First-principles data

monoclinic GaMoO3 (space group C2/c), at 300 K by r²SCAN+U => lattice thermal conductivity within one 100 nm grain (a) 8.4 W/(m K), lattice thermal conductivity within one 100 nm grain (b) 6.2 W/(m K), lattice thermal conductivity within one 100 nm grain (c) 8.8 W/(m K)
In3AsP2 (space group Cc), at 600 K by r²SCAN+rVV10 => lattice thermal conductivity within one 100 nm grain (a) 4.5 W/(m K), lattice thermal conductivity within one 100 nm grain (b) 4.1 W/(m K), lattice thermal conductivity within one 100 nm grain (c) 4.5 W/(m K)
tetragonal MgCoCr4O8 (space group I-4m2), at 300 K by r²SCAN+U => lattice thermal conductivity within one 100 nm grain (a) 17 W/(m K), lattice thermal conductivity within one 100 nm grain (b) 17 W/(m K), lattice thermal conductivity within one 100 nm grain (c) 15 W/(m K)
Pr3AsS5Cl2 (space group Cc), at 600 K by r²SCAN => lattice thermal conductivity within one 100 nm grain (a) 0.52 W/(m K), lattice thermal conductivity within one 100 nm grain (b) 0.55 W/(m K), lattice thermal conductivity within one 100 nm grain (c) 0.66 W/(m K)
orthorhombic InAlSeS2 (space group Cmc21), at 300 K by r²SCAN+rVV10 => lattice thermal conductivity within one 100 nm grain (a) 4.4 W/(m K), lattice thermal conductivity within one 100 nm grain (b) 0.53 W/(m K), lattice thermal conductivity within one 100 nm grain (c) 3.1 W/(m K)
orthorhombic Ca3BiO3Cl3 (space group Pnma), at 300 K by r²SCAN => lattice thermal conductivity within one 100 nm grain (a) 0.70 W/(m K), lattice thermal conductivity within one 100 nm grain (b) 0.90 W/(m K), lattice thermal conductivity within one 100 nm grain (c) 0.42 W/(m K)
Cs2PtC2 (space group P-3m1), at 600 K by r²SCAN => lattice thermal conductivity within one 100 nm grain (a) 0.49 W/(m K), lattice thermal conductivity within one 100 nm grain (b) 0.49 W/(m K), lattice thermal conductivity within one 100 nm grain (c) 6.3 W/(m K)
rhombohedral Ag2TiI6O18 (space group R-3), at 300 K by r²SCAN => lattice thermal conductivity within one 100 nm grain (a) 1.1 W/(m K), lattice thermal conductivity within one 100 nm grain (b) 1.1 W/(m K), lattice thermal conductivity within one 100 nm grain (c) 0.81 W/(m K)
Ag2CuMnO4 (space group P2/m), at 600 K by r²SCAN+U => lattice thermal conductivity within one 100 nm grain (a) 2.5 W/(m K), lattice thermal conductivity within one 100 nm grain (b) 7.7 W/(m K), lattice thermal conductivity within one 100 nm grain (c) 4.6 W/(m K)
hexagonal Ba3Mn2ScO9 (space group P63/mmc), at 300 K by r²SCAN+U => lattice thermal conductivity within one 100 nm grain (a) 2.5 W/(m K), lattice thermal conductivity within one 100 nm grain (b) 2.5 W/(m K), lattice thermal conductivity within one 100 nm grain (c) 2.8 W/(m K)
orthorhombic Lu5Y3O12 (space group I212121), at 300 K by r²SCAN => lattice thermal conductivity within one 100 nm grain (a) 5.0 W/(m K), lattice thermal conductivity within one 100 nm grain (b) 4.8 W/(m K), lattice thermal conductivity within one 100 nm grain (c) 4.8 W/(m K)
CuMg2InS4 (space group I-42m), at 600 K by r²SCAN => lattice thermal conductivity within one 100 nm grain (a) 2.6 W/(m K), lattice thermal conductivity within one 100 nm grain (b) 2.6 W/(m K), lattice thermal conductivity within one 100 nm grain (c) 1.7 W/(m K)